Computed values

r2SCAN predicts that the manganese gallium protactinium oxide MnGaPa2O8 (space group C2/m, No. 12) has an electron mass (along b) of 0.96 m_e, an electron mass (at 3° from the normal to the bc plane) of 7.1 m_e and an electron mass (at 3° from c) of 16 m_e. r2SCAN predicts that the lead chromium protactinium oxide PbCrPaO6 (space group P312, No. 149) has an electron mass (in the ab plane) of 2.0 m_e and an electron mass (along c) of 0.87 m_e. r2SCAN gives the potassium barium americium oxide KBaAmO4 (space group I4mm, No. 107) an electron mass (in the ab plane) of 4.5 m_e. r2SCAN+rVV10 gives the palladium tin sulfide PdSnS4 (space group C2/m, No. 12) an electron mass (along b) of 0.41 m_e, an electron mass (at 2° from [10−1]) of 0.74 m_e and an electron mass (at 28° from the normal to the ab plane) of 1.9 m_e. r2SCAN+rVV10 gives CsBaMnS4 (space group P21/m) an electron mass (at 8° from a) of 0.94 m_e, an electron mass (along b) of 1.0 m_e and an electron mass (at 8° from the normal to the ab plane) of 6.9 m_e. r2SCAN predicts that Sr2ZrGeS5 (space group Cmc21, No. 36) has an electron mass (along a) of 0.29 m_e, an electron mass (along c) of 2.0 m_e and an electron mass (along b) of 16 m_e. r2SCAN+rVV10 gives Sr2OSe (space group P21/c) an electron mass (at 7° from the normal to the ab plane) of 0.35 m_e, an electron mass (at 7° from a) of 0.39 m_e and an electron mass (along b) of 0.43 m_e. r2SCAN gives the sodium chromium oxide Na2Cr2O7 (space group P-1, No. 2) an electron mass (at 20° from [1−10]) of 13 m_e, an electron mass (at 16° from [110]) of 39 m_e and an electron mass (at 12° from c) of 42 m_e. r2SCAN predicts that Li5GeP3 (space group P21/c, No. 14) has an electron mass (at 4° from the normal to the ab plane) of 0.57 m_e, an electron mass (along b) of 1.1 m_e and an electron mass (at 4° from a) of 1.3 m_e. r2SCAN+rVV10 gives the potassium gold bromide KAuBr4 (space group P21/c, No. 14) an electron mass (along b) of 0.44 m_e, an electron mass (at 20° from the normal to the ab plane) of 0.81 m_e and an electron mass (at 20° from a) of 0.86 m_e. r2SCAN+rVV10 predicts that InAl2Br8 (space group C2/m) has an electron mass (at 3° from the normal to the bc plane) of 2.4 m_e, an electron mass (along b) of 12 m_e and an electron mass (at 3° from c) of 16 m_e. r2SCAN+U predicts that LiGaUCl6 (space group P-31c) has an electron mass (in the ab plane) of 22 m_e and an electron mass (along c) of 37 m_e.